Simulation summary

[self-consistent phonons (a learned potential corrected by r2SCAN+rVV10, on DFT's structure as the potential relaxed it when warm)] Cl12LiNa2Pr3 (space group P3), temperature: 300: vibrational entropy at 300 K by SCPH in a potential corrected to r2SCAN = 625 J/(mol K), anharmonicity σ, without zero-point motion, at 300 K by SCPH in a potential corrected to r2SCAN = 0.47
[self-consistent phonons (a learned potential corrected by r2SCAN, on DFT's structure as the potential relaxed it when warm)] Ho5Tl3 (space group P63/mcm), temperature: 300: vibrational entropy at 300 K by SCPH in a potential corrected to r2SCAN = 412.0 J/(mol K), anharmonicity σ, without zero-point motion, at 300 K by SCPH in a potential corrected to r2SCAN = 0.35
[self-consistent phonons (a learned potential corrected by r2SCAN+rVV10, on DFT's structure as the potential relaxed it when warm)] NaCl-type ILi, temperature: 300: vibrational entropy at 300 K by SCPH in a potential corrected to r2SCAN = 82.4 J/(mol K), temperature from which it is stable by SCPH in a potential corrected to r2SCAN = 0.0 K; vs experimental value: standard entropy = 87 J/(mol K) (298 K)
[self-consistent phonons (a learned potential corrected by r2SCAN, on DFT's structure as the potential relaxed it when warm)] BaCuS3Sc (space group Cmcm), temperature: 300: vibrational entropy at 300 K by SCPH in a potential corrected to r2SCAN = 190.8 J/(mol K), temperature from which it is stable by SCPH in a potential corrected to r2SCAN = 0.0 K, anharmonicity σ, without zero-point motion, at 300 K by SCPH in a potential corrected to r2SCAN = 0.26